Computed values

Within r2SCAN+SOC, holes in Pd5InAs (P4/mmm) (remark: The undoped crystal's own electrons and holes change the coefficient by 10 μV/K or more up to 10²⁰ per cm³ at 300 K, up to 10²¹ at 600 K and up to 10²¹ at 900 K, and the second set's often at heavier doping and lower temperature too. Those values, of which some even have their sign reversed, hang on the overlap, and on giving electrons and holes the same relaxation time. r2SCAN can close a real gap) is found to have a thermoelectric power at 600 K and a carrier density of 1e+18 cm⁻³ of -1 μV/K, a thermoelectric power at 600 K and a carrier density of 1e+19 cm⁻³ of -1 μV/K, a thermoelectric power at 600 K and a carrier density of 1e+20 cm⁻³ of 0 μV/K and a thermoelectric power at 600 K and a carrier density of 1e+21 cm⁻³ of 8 μV/K.
Mobile electrons in monoclinic PtMgLa2O6 (#14) was studied in r2SCAN+SOC, where its thermoelectric power at 600 K and a carrier density of 1e+18 cm⁻³ equals -751 μV/K, its thermoelectric power at 600 K and a carrier density of 1e+19 cm⁻³ equals -552 μV/K, its thermoelectric power at 600 K and a carrier density of 1e+20 cm⁻³ equals -355 μV/K and its thermoelectric power at 600 K and a carrier density of 1e+21 cm⁻³ equals -165 μV/K.
Mobile electrons in tetragonal ScAgCaF6 (#102) was studied in r2SCAN+SOC, where its thermoelectric power at 600 K and a carrier density of 1e+18 cm⁻³ equals -534 μV/K, its thermoelectric power at 600 K and a carrier density of 1e+19 cm⁻³ equals -337 μV/K, its thermoelectric power at 600 K and a carrier density of 1e+20 cm⁻³ equals -156 μV/K and its thermoelectric power at 600 K and a carrier density of 1e+21 cm⁻³ equals -37 μV/K.
Within r2SCAN+SOC, mobile electrons in orthorhombic PtRb2Te2 (#71) (remark: The undoped crystal's own electrons and holes change the coefficient by 10 μV/K or more up to 10¹⁸ per cm³ at 900 K, and the second set's often at heavier doping and lower temperature too. Those values hang on the gap, and on giving electrons and holes the same relaxation time. r2SCAN usually makes a gap too narrow. HSE06 gives these bands a gap of 1.57 eV) is found to have a thermoelectric power at 600 K and a carrier density of 1e+18 cm⁻³ of -654 μV/K, a thermoelectric power at 600 K and a carrier density of 1e+19 cm⁻³ of -456 μV/K, a thermoelectric power at 600 K and a carrier density of 1e+20 cm⁻³ of -259 μV/K and a thermoelectric power at 600 K and a carrier density of 1e+21 cm⁻³ of -78 μV/K.
Mobile electrons in h-tungsten trioxide (#193) was studied in HSE06+SOC, where its thermoelectric power at 600 K and a carrier density of 1e+18 cm⁻³ equals -525 μV/K, its thermoelectric power at 600 K and a carrier density of 1e+19 cm⁻³ equals -333 μV/K, its thermoelectric power at 600 K and a carrier density of 1e+20 cm⁻³ equals -180 μV/K and its thermoelectric power at 600 K and a carrier density of 1e+21 cm⁻³ equals -61 μV/K.
Holes in the valence band of cubic PbAuY (#216) was studied in r2SCAN+SOC (remark: The undoped crystal's own electrons and holes change the coefficient by 10 μV/K or more up to 10²⁰ per cm³ at 300 K, up to 10²⁰ at 600 K and up to 10²⁰ at 900 K, and the second set's often at heavier doping and lower temperature too. Those values, of which some even have their sign reversed, hang on the overlap, and on giving electrons and holes the same relaxation time. r2SCAN can close a real gap. HSE06 gives these bands no gap), where its thermoelectric power at 600 K and a carrier density of 1e+18 cm⁻³ equals -38 μV/K, its thermoelectric power at 600 K and a carrier density of 1e+19 cm⁻³ equals -33 μV/K, its thermoelectric power at 600 K and a carrier density of 1e+20 cm⁻³ equals 13 μV/K and its thermoelectric power at 600 K and a carrier density of 1e+21 cm⁻³ equals 41 μV/K.
Within r2SCAN+SOC, mobile electrons in monoclinic Al3AsTe3 (#8) (remark: The undoped crystal's own electrons and holes change the coefficient by 10 μV/K or more up to 10¹⁸ per cm³ at 900 K, and the second set's often at heavier doping and lower temperature too. Those values hang on the gap, and on giving electrons and holes the same relaxation time. r2SCAN usually makes a gap too narrow. HSE06 gives these bands a gap of 1.13 eV) is found to have a thermoelectric power at 600 K and a carrier density of 1e+18 cm⁻³ of -573 μV/K, a thermoelectric power at 600 K and a carrier density of 1e+19 cm⁻³ of -377 μV/K, a thermoelectric power at 600 K and a carrier density of 1e+20 cm⁻³ of -195 μV/K and a thermoelectric power at 600 K and a carrier density of 1e+21 cm⁻³ of -76 μV/K.
Mobile electrons in tetragonal barium ditelluride (BaTe2) (#140) was studied in r2SCAN+SOC (remark: The undoped crystal's own electrons and holes change the coefficient by 10 μV/K or more up to 10¹⁸ per cm³ at 600 K and up to 10¹⁹ at 900 K, and the second set's often at heavier doping and lower temperature too. Those values hang on the gap, and on giving electrons and holes the same relaxation time. r2SCAN usually makes a gap too narrow. HSE06 gives these bands a gap of 1.06 eV), where its thermoelectric power at 600 K and a carrier density of 1e+18 cm⁻³ equals -673 μV/K, its thermoelectric power at 600 K and a carrier density of 1e+19 cm⁻³ equals -492 μV/K, its thermoelectric power at 600 K and a carrier density of 1e+20 cm⁻³ equals -299 μV/K and its thermoelectric power at 600 K and a carrier density of 1e+21 cm⁻³ equals -136 μV/K.